Calculated properties

| Formula | Symmetry | Case | Theory | Result |
|---|---|---|---|---|
| CoC$_{4}$O$_{4}$·6H$_{2}$O | P2$_{1}$/c | - | r2SCAN+U+rVV10 | energy above hull 121 meV/atom; density 2.03 g/cm³ |
| ordered CdSiAs$_{1.5}$P$_{0.5}$ | C2 | holes in the valence band | HSE06+SOC | highest power factor over relaxation time (300 K) 16 ×10¹⁰ W/(m K² s); highest power factor over relaxation time (600 K) 42 ×10¹⁰ W/(m K² s); highest power factor over relaxation time (900 K) 62 ×10¹⁰ W/(m K² s) |
| Ca2 In1 O6 W1 | Fm-3m, no. 225 | - | DFT-PBEsol | volume 13.0 Å³/atom |
| Sc2ZrC2Bi2 | R-3m | - | r2SCAN+D4 | barrier to sliding 1.82 meV/Å²; barrier to sliding, at the harder gap if there are two 1.82 meV/Å² |